compound	space group	system	functional	result
CdSn4Te5	I4/mmm	-	PET-MAD-S 1.6 (machine-learned potential)	C44 11.28 GPa; Poisson's ratio (Voigt–Reuss–Hill average) 0.278; longitudinal sound velocity vl (polycrystalline) 3.203 km/s; polycrystalline transverse sound velocity 1.777 km/s; Debye temperature (elastic) 186.3 K
ReCoGe	P-62m	on the lattice of MnCoGe	PBEsol	C44 150.8 GPa; largest local spin magnetic moment μ_spin 0.223 μ_B
Cu2SnP2	P-3m1	-	SevenNet-0 (machine-learned potential)	C44 25.84 GPa; Poisson's ratio (Voigt–Reuss–Hill average) 0.375; longitudinal sound velocity vl (polycrystalline) 5.003 km/s; polycrystalline transverse sound velocity 2.238 km/s; Debye temperature (elastic) 290.9 K
Ti4InO3	P63/mmc	on the lattice of Ti4InN3	MACE-MPA-0 (machine-learned potential)	C44 72.72 GPa; Poisson's ratio (Voigt–Reuss–Hill average) 0.330; longitudinal sound velocity vl (polycrystalline) 6.149 km/s; polycrystalline transverse sound velocity 3.097 km/s; Debye temperature (elastic) 451.4 K
PtS2	P-3m1	on the lattice of NiS2	BEEF-vdW	C44 49.83 GPa; Poisson's ratio (Voigt–Reuss–Hill average) 0.297
KScO2	P63/mmc	at 10 GPa	PET-OMat-S (machine-learned potential)	C44 59.86 GPa; Poisson's ratio (Voigt–Reuss–Hill average) 0.270; longitudinal sound velocity vl (polycrystalline) 8.002 km/s; polycrystalline transverse sound velocity 4.494 km/s; Debye temperature (elastic) 634.9 K
HfTi2C3	P-3m1	-	PET-MAD-S 1.6 (machine-learned potential)	C44 156.2 GPa; Poisson's ratio (Voigt–Reuss–Hill average) 0.260
ordered Cd0.75Zn0.25S0.75Te0.25	P3m1	-	LDA	C44 13.46 GPa; Poisson's ratio (Voigt–Reuss–Hill average) 0.370; longitudinal sound velocity vl (polycrystalline) 3.980 km/s; polycrystalline transverse sound velocity 1.808 km/s; Debye temperature (elastic) 207.5 K